Simulation summary

PtLa$_{4}$PS$_{2}$ (P2/m); r²SCAN+rVV10; energy above hull: 86 meV/atom; cohesive energy: 6.04 eV/atom; states at Fermi level: 0.66 per eV per atom; unenhanced Sommerfeld coefficient: 12.56 mJ/(mol K²); density: 6.62 g/cm³; formation energy with spin-orbit coupling: -1.936 eV/atom
IrNiMnNb (Pmmm); r2SCAN meta-GGA; energy above hull: 75 meV/atom; cohesive energy: 5.73 eV/atom; states at Fermi level: 0.60 per eV per atom; unenhanced Sommerfeld coefficient: 5.60 mJ/(mol K²); density: 11.98 g/cm³; formation energy with spin-orbit coupling: -0.364 eV/atom